Formula & Symmetry & Functional & Result \\
\hline
Cs$_2$Li$_4$AsSb & Pmm2 & r²SCAN+D4 & unit cell volume 233.6 Å³; number of formula units Z 1 \\
Ni2AgGa & I4/mmm & HSE06 & volume of the conventional unit cell 103.4 Å³; number of atoms in the cell 8; volume per atom 12.92 Å³ \\
Co$_2$N & Pnnm & HSE06 & volume of the conventional unit cell 52.14 Å³; number of formula units Z 2; volume per atom 8.690 Å³ \\
SrPbLaTaO$_6$ & Cm & SevenNet-0 (machine-learned potential) & volume of the unit cell 313.8 Å³; number of atoms in the cell 20 \\
Cd$_3$SnSe$_4$ & I$\bar{4}$2m & r2SCAN & cell volume V (16 atoms) 496.5 Å³ \\
K9MnGa4O10(OH)4F4 & C222 & r2SCAN & unit cell volume 1137 Å³; number of formula units Z 2 \\
Al2TeSe & R3m & r²SCAN+D3(BJ) & unit-cell volume (hexagonal axes, 12 atoms) 336.7 Å³; volume per atom 28.06 Å³ \\
TiTaC$_2$ & P4/mmm & LDA & cell volume (Z = 1) 41.29 Å³; volume per atom 10.32 Å³ \\
wurtzite GaSb & - & r2SCAN & cell volume (Z = 2) 115.3 Å³ \\
C$_6$H$_{12}$N$_2$PdS$_4$ & P$\bar{1}$ & r²SCAN+rVV10 & unit cell volume 271.3 Å³; number of formula units Z 1; volume per atom 10.85 Å³ \\
Hf$_3$ZrS$_8$ & P2/m & LDA & unit-cell volume 247.6 Å³; number of atoms in the cell 12 \\
VIr$_3$ & P6$_3$/mmc & r²SCAN+SOC & volume of the conventional unit cell 110.2 Å³; number of formula units Z 2 \\
IrRhNi4Al6 & I4mm & optB88-vdW & volume of the unit cell 304.2 Å³; number of formula units Z 2; volume per atom 12.68 Å³ \\
PbHg$_3$Te$_4$ & I$\bar{4}$2m & PBEsol & unit cell volume 598.1 Å³; number of atoms in the cell 16 \\
face-centered cubic Pb & - & PET-OMAD-S (machine-learned potential) & cell volume (4 atoms) 120.2 Å³ \\
Co$_3$PdSi$_4$ & R3 & GFN1-xTB (tight binding) & volume of the conventional unit cell (hexagonal axes, 24 atoms) 294.9 Å³ \\